With hybrid DFT (HSE06), we obtain for Zr<sub>6</sub>C<sub>2</sub>O in P-31m, #162 a volume per atom of 17 Å³ per atom. Calculations on Ni<sub>2</sub>Mn<sub>3</sub>Sb(PO<sub>4</sub>)<sub>6</sub> in P1, #1 with r2SCAN+U yield a fractional change in magnetic moment per fractional change in volume of 0.14 and a modulus of hydrostatic compression of 132 GPa. With hybrid DFT (HSE06), we obtain for SrUO3 in Pnma a calculated min. direct gap of 2.45 eV. With DFT-PBEsol, we obtain for Sr<sub>2</sub>ThLi<sub>2</sub>Se<sub>5</sub> in C2/m, #12 an incompressibility of 44 GPa. With DFT (r2SCAN), we obtain for MgP<sub>2</sub>O<sub>6</sub> in C2/c, #15 an effective mass of electrons along the crystallographic c axis of 0.42 m_e, an electron effective mass along b of 0.54 m_e and an effective mass of electrons normal to the (100) plane of 0.62 m_e. Calculations on L10 CoPt with r2SCAN+rVV10 yield an incompressibility of 240 GPa. Calculations on Rb<sub>2</sub>AgAuH<sub>6</sub> (100) in I4/mmm, #139 (8.7 Å thick film) with WC yield a conduction band minimum below the vacuum level of 2.2 eV. Calculations on Ni2In-type Co<sub>2</sub>Ge (double counting: fixed, bands: r2scan, kelvin: 600) with r2SCAN+DMFT at 600 K with a fixed double counting yield a magnetic-ion contribution to the states at the poorer edge of the DMFT gap (0 if there is no gap or a wide band sets it) of 0.00 %.